DFT results

Calculations on RhY<sub>3</sub>Si<sub>3</sub> [Pnma, no. 62] with r²SCAN yield a unit-cell volume (28 atoms) of 558.3 Å³ and a volume per atom of 19.94 Å³.
Calculations on SrPbGeO4 [P212121] with r²SCAN yield a unit-cell volume of 438.5 Å³ and a number of atoms in the cell of 28.
Calculations on Sr<sub>2</sub>Ta<sub>2</sub>O<sub>7</sub> (strontium pyrotantalate) [Cmc2<sub>1</sub>, no. 36] with PBEsol yield a unit cell volume (44 atoms) of 610.3 Å³.
With LDA, we obtain for VBa<sub>3</sub>O<sub>5</sub> [I4/mcm, no. 140] (remark: doubtful) a cell volume V (36 atoms) of 584.7 Å³ and a volume per atom of 16.24 Å³.
Calculations on AlCo<sub>3</sub>Mn<sub>5</sub>Nb<sub>3</sub> [P3m1, no. 156] with HSE06 yield a volume of the conventional unit cell (12 atoms) of 146.4 Å³.
With PBE, we obtain for SnGeSe<sub>2</sub> [Pm, no. 6] a unit cell volume of 105.8 Å³ and a number of formula units Z of 1.
With r2SCAN+D3(BJ)-ATM, we obtain for LiLaSrSSe<sub>2</sub> [Cmcm, no. 63] a unit cell volume (Z = 4) of 616.5 Å³.
With SevenNet-0+D3(BJ) (machine-learned potential), we obtain for 24R-carborundum [R3m, no. 160] a unit cell volume (hexagonal axes) of 492.9 Å³ and a number of formula units Z of 24.
With MACE-MPA-0 (machine-learned potential), we obtain for Sn<sub>7</sub>Cu<sub>3</sub>Ni<sub>4</sub> [P3m1, no. 156] a unit-cell volume (14 atoms) of 287.1 Å³.
Calculations on Ni<sub>3</sub>TeO<sub>6</sub> (trinickel tellurate) [R3, no. 146] with vdW-DF3-opt2 yield a cell volume V (hexagonal axes, 30 atoms) of 312.3 Å³.
With BLYP, we obtain for WZr<sub>2</sub>Ge<sub>6</sub> [C222, no. 21] a unit cell volume of 333.8 Å³ and a number of formula units Z of 2.
With r²SCAN, we obtain for PbTlTa<sub>2</sub>Hf<sub>4</sub>B<sub>8</sub> [Imm2, no. 44] a volume of the unit cell (32 atoms) of 427.5 Å³ and a volume per atom of 13.36 Å³.
Calculations on Zn<sub>4</sub>MgSSe<sub>4</sub> [I-4m2, no. 119] with SevenNet-l3i5 (machine-learned potential) yield a unit cell volume (20 atoms) of 471.4 Å³.
With PBEsol, we obtain for MoHfSi [P3m1, no. 156] a volume of the unit cell of 51.96 Å³, a number of atoms in the cell of 3 and a volume per atom of 17.32 Å³.
Calculations on TiTaWSi6 [P2] with LDA yield a unit cell volume of 121.9 Å³, a number of atoms in the cell of 9 and a volume per atom of 13.55 Å³.
Calculations on Ga<sub>9</sub>Ni<sub>13</sub> [C2/m, no. 12] with r²SCAN yield a unit cell volume (Z = 2) of 525.8 Å³.
Calculations on Sn<sub>3</sub>Co<sub>3</sub>K [Pmmn, no. 59] with PBE yield a unit cell volume of 275.1 Å³ and a number of formula units Z of 2.
With MS2, we obtain for Cr<sub>2</sub>GaC (chromium gallium carbide) [P6<sub>3</sub>/mmc, no. 194] a cell volume (8 atoms) of 93.92 Å³ and a volume per atom of 11.74 Å³.
With r2SCAN+U+rVV10, we obtain for HfMnF<sub>6</sub> [Fm-3m, no. 225] a cell volume (Z = 4) of 551.7 Å³ and a volume per atom of 17.24 Å³.
With PBEsol, we obtain for BePtRu2 [P4mm] a unit-cell volume of 49.28 Å³, a number of atoms in the cell of 4 and a volume per atom of 12.32 Å³.
Calculations on Sr<sub>2</sub>BN<sub>2</sub>F [Pnma, no. 62] with HSE06 yield a conventional cell volume of 394.1 Å³ and a number of formula units Z of 4.
With r²SCAN, we obtain for LaPdIn [P-62m] a unit cell volume (Z = 3) of 217.6 Å³.
Calculations on Pb6ZnS7 [R-3m] with MACE-MPA-0 (machine-learned potential) yield a unit cell volume (hexagonal axes, Z = 3) of 1072 Å³ and a volume per atom of 25.52 Å³.
With r²SCAN, we obtain for GaY<sub>4</sub>Sb [C2/c, no. 15] a cell volume V of 684.7 Å³, a number of atoms in the cell of 24 and a volume per atom of 28.53 Å³.
With r2SCAN+rVV10, we obtain for TlNa<sub>3</sub>Cs<sub>2</sub>I<sub>6</sub> [C2/m, no. 12] a volume of the unit cell of 988.6 Å³ and a number of formula units Z of 2.
With r²SCAN, we obtain for InBi [Fm-3m] a unit cell volume of 245.3 Å³ and a number of atoms in the cell of 8.
With r2SCAN+rVV10, we obtain for Al2Ge3Se2 [R-3m] a cell volume (hexagonal axes, 42 atoms) of 1008 Å³.
With PET-OMAD-S (machine-learned potential), we obtain for MoHfTi<sub>2</sub>Si<sub>4</sub> [Pmm2, no. 25] (remark: doubtful: it relaxed to a cell whose proportions differ from the given one's by over 8%) a volume of the conventional unit cell (8 atoms) of 121.6 Å³.
Calculations on PdCuBa<sub>2</sub>O<sub>4</sub> [Amm2, no. 38] with r2SCAN+rVV10 yield a unit-cell volume of 266.2 Å³ and a number of atoms in the cell of 16.
With PBE+U, we obtain for Ni2InGaO5 [P63/mmc] a unit cell volume (18 atoms) of 214.6 Å³.
With MS2, we obtain for In<sub>2</sub>Pd<sub>2</sub>La [P2<sub>1</sub>/m, no. 11] a unit cell volume of 225.2 Å³ and a number of formula units Z of 2.
Calculations on La<sub>2</sub>Sr<sub>2</sub>O<sub>2</sub>S<sub>3</sub> [C2/m, no. 12] with r²SCAN yield a volume of the conventional unit cell (Z = 2) of 456.0 Å³.